Calculated properties

r2SCAN meta-GGA gives juangodoyite Na2CuC2O6 in P21/c a one-dimensional rms displacement of Na atoms at 298 K of 0.132 Å, a one-dimensional rms displacement of Cu atoms at 298 K of 0.098 Å, a one-dimensional rms displacement of C atoms at 298 K of 0.101 Å and a one-dimensional rms displacement of O atoms at 298 K of 0.120 Å. r2SCAN+U gives PuSr2Cl8 in C2/m a mean Bader atomic volume of strontium of 19.1 Å³, a mean Bader atomic volume of plutonium of 18.1 Å³ and a mean Bader atomic volume of chlorine of 33.0 Å³.